Compound  Symmetry  Method  Result
monoclinic Ta12NbO33  #5  DFT-r2SCAN  nearest-neighbour bond length d(Ta–O) 1.83 Å; nearest-neighbour bond length d(Nb–O) 1.84 Å
orthorhombic Y2ScRhAl3Si2  #38  DFT-r2SCAN  nearest-neighbour bond length d(Rh–Al) 2.60 Å; nearest-neighbour bond length d(Al–Si) 2.62 Å; nearest-neighbour bond length d(Sc–Rh) 2.73 Å; nearest-neighbour bond length d(Y–Rh) 2.88 Å
tetragonal Ti2RuRh  #123  DFT-r2SCAN  nearest-neighbour bond length d(Ti–Ru) 2.65 Å; nearest-neighbour bond length d(Ti–Rh) 2.67 Å
trigonal CsNaAg2Se2  #164  r2SCAN+rVV10  nearest-neighbour bond length d(Ag–Se) 2.65 Å; nearest-neighbour bond length d(Na–Ag) 3.04 Å; nearest-neighbour bond length d(Cs–Se) 3.68 Å
tetragonal Mg2Ag2Bi  #127  DFT-r2SCAN  Ag–Ag nearest-neighbor distance 2.86 Å; nearest-neighbour bond length d(Mg–Ag) 2.87 Å; nearest-neighbour bond length d(Ag–Bi) 3.17 Å
tetragonal La2Mn2GeSi  #99  DFT-r2SCAN  nearest-neighbour bond length d(Mn–Si) 2.58 Å; nearest-neighbour bond length d(Mn–Ge) 2.63 Å; nearest-neighbour bond length d(La–Si) 3.17 Å; nearest-neighbour bond length d(La–Ge) 3.18 Å
tetragonal K2RaPtO4  #119  DFT-r2SCAN  nearest-neighbour bond length d(Pt–O) 1.93 Å; nearest-neighbour bond length d(K–O) 2.56 Å; nearest-neighbour bond length d(Ra–O) 2.90 Å
tetragonal Sr2MgPt4Ga3  #115  DFT-r2SCAN  nearest-neighbour bond length d(Pt–Ga) 2.54 Å; nearest-neighbour bond length d(Mg–Pt) 2.63 Å; nearest-neighbour bond length d(Sr–Pt) 3.25 Å
orthorhombic CH5N5O  #43  r2SCAN+rVV10  nearest-neighbour bond length d(H–N) 1.03 Å; nearest-neighbour bond length d(C–O) 1.26 Å; N–N nearest-neighbor distance 1.29 Å
Ruddlesden–Popper K2La2Ti3O10  -  DFT-r2SCAN  nearest-neighbour bond length d(Ti–O) 1.74 Å; nearest-neighbour bond length d(La–O) 2.55 Å; nearest-neighbour bond length d(K–O) 2.75 Å
orthorhombic VPdB  #63  DFT-r2SCAN  B–B nearest-neighbor distance 1.73 Å; nearest-neighbour bond length d(V–B) 2.23 Å; nearest-neighbour bond length d(Pd–B) 2.30 Å
orthorhombic Sc2Pd5Zn  #55  DFT-r2SCAN  nearest-neighbour bond length d(Pd–Zn) 2.64 Å; nearest-neighbour bond length d(Sc–Pd) 2.74 Å
Y5Rh2Au  I4/mcm  DFT-r2SCAN  nearest-neighbour bond length d(Y–Rh) 2.85 Å; nearest-neighbour bond length d(Y–Au) 3.20 Å
Na2PtCl2F4  C2/m  DFT-r2SCAN  nearest-neighbour bond length d(Pt–F) 1.95 Å; nearest-neighbour bond length d(Pt–Cl) 2.31 Å; nearest-neighbour bond length d(Na–F) 2.32 Å
tetragonal TlAg2InSe4  #82  r2SCAN+rVV10  nearest-neighbour bond length d(In–Se) 2.60 Å; nearest-neighbour bond length d(Ag–Se) 2.63 Å; nearest-neighbour bond length d(Tl–Se) 2.68 Å
orthorhombic BaPd5As3  #63  DFT-r2SCAN  nearest-neighbour bond length d(Pd–As) 2.42 Å; nearest-neighbour bond length d(Ba–As) 3.42 Å
rhombohedral Mg2CuZn3  #166  DFT-r2SCAN  nearest-neighbour bond length d(Cu–Zn) 2.53 Å; nearest-neighbour bond length d(Mg–Zn) 2.95 Å
monoclinic CsRb2KV2O7  #12  DFT-r2SCAN  nearest-neighbour bond length d(V–O) 1.68 Å; nearest-neighbour bond length d(K–O) 2.65 Å; nearest-neighbour bond length d(Rb–O) 2.85 Å; nearest-neighbour bond length d(Cs–O) 2.88 Å
monoclinic Y4GaSbTe2  #10  r2SCAN+rVV10  nearest-neighbour bond length d(Y–Ga) 2.90 Å; nearest-neighbour bond length d(Y–Sb) 3.02 Å; nearest-neighbour bond length d(Y–Te) 3.10 Å
monoclinic Cs2CeU2Se6  #12  r2SCAN+rVV10  nearest-neighbour bond length d(U–Se) 2.89 Å; nearest-neighbour bond length d(Ce–Se) 2.98 Å; nearest-neighbour bond length d(Cs–Se) 3.60 Å
CaAg3Zn  I4mm  DFT-r2SCAN  nearest-neighbour bond length d(Ag–Zn) 2.52 Å; nearest-neighbour bond length d(Ca–Ag) 3.20 Å
Ca5Sn2As6  Pbam  r2SCAN+rVV10  nearest-neighbour bond length d(Sn–As) 2.58 Å; nearest-neighbour bond length d(Ca–As) 2.99 Å
ScTiRu2  P4/mmm  DFT-r2SCAN  nearest-neighbour bond length d(Ti–Ru) 2.65 Å; nearest-neighbour bond length d(Sc–Ru) 2.77 Å
monoclinic MnTaS4  #10  r2SCAN+rVV10  nearest-neighbour bond length d(Mn–S) 2.40 Å; nearest-neighbour bond length d(Ta–S) 2.41 Å